Computed values

When MnCu2Zn [No. 225] is calculated with DFT-r2SCAN, the Mn 3d electron count per atom (filled states) is 5.7, the centroid of the occupied Mn 3d PDOS (EF = 0) is -3.16 eV, the Cu 3d electron count per atom (filled states) is 9.8, the centroid of the occupied Cu 3d PDOS (EF = 0) is -3.37 eV, the Zn 3d electron count per atom (filled states) is 10 and the centroid of the occupied Zn 3d PDOS (EF = 0) is -7.52 eV. When K3PbIn3Br8 [No. 166] is calculated with r²SCAN+rVV10, the K 3p electron count per atom (filled states) is 6.0, the potassium 3p band centre (filled states only, valence band top at zero) is -12.79 eV, the Pb 6s electron count per atom (filled states) is 2.0, the lead 6s band centre (filled states only, valence band top at zero) is -6.85 eV, the Pb 6p electron count per atom (filled states) is 1.4 and the In 5s electron count per atom (filled states) is 1.9.